First-principles data

trigonal Ba3PdSn2O9 (P-3m1, no. 164)
functional: r2SCAN with spin–orbit coupling
valence spin splitting: 0.00 meV
valence spin splitting coefficient α: 0.00 eV Å
conduction spin splitting: 0.00 meV
conduction spin splitting coefficient α: 0.00 eV Å

trigonal CsK2Sb2Br9 (P-3m1, no. 164)
functional: r2SCAN with spin–orbit coupling
valence spin splitting: 0.00 meV
valence spin splitting coefficient α: 0.00 eV Å
conduction spin splitting: 0.00 meV
conduction spin splitting coefficient α: 0.00 eV Å

orthorhombic lithium trisilicate (Pbcm, no. 57)
functional: r2SCAN with spin–orbit coupling
valence spin splitting: 0.00 meV
valence spin splitting coefficient α: 0.00 eV Å
conduction spin splitting: 0.00 meV
conduction spin splitting coefficient α: 0.00 eV Å

rhombohedral Cs2AgAl3F12 (R-3m, no. 166)
functional: r2SCAN with spin–orbit coupling
valence spin splitting: 0.00 meV
valence spin splitting coefficient α: 0.00 eV Å
conduction spin splitting: 0.00 meV
conduction spin splitting coefficient α: 0.00 eV Å

K4RaU3O12 (R-3m)
functional: r2SCAN with spin–orbit coupling
valence spin splitting: 0.00 meV
valence spin splitting coefficient α: 0.00 eV Å
conduction spin splitting: 0.00 meV
conduction spin splitting coefficient α: 0.00 eV Å

NaTlSr2Br6 (R3)
functional: r2SCAN with spin–orbit coupling
valence spin splitting: 25 meV
valence spin splitting coefficient α: 0.11 eV Å
conduction spin splitting: 20 meV
conduction spin splitting coefficient α: 0.26 eV Å

monoclinic Ca4BiAsBr2 (P2/m, no. 10)
functional: r2SCAN with spin–orbit coupling
valence spin splitting: 0.00 meV
valence spin splitting coefficient α: 0.00 eV Å
conduction spin splitting: 0.00 meV
conduction spin splitting coefficient α: 0.00 eV Å

monoclinic K2Pt(H2O2)(CN)4 (C2/c, no. 15)
functional: r2SCAN with spin–orbit coupling
valence spin splitting: 0.00 meV
valence spin splitting coefficient α: 0.00 eV Å
conduction spin splitting: 0.00 meV
conduction spin splitting coefficient α: 0.00 eV Å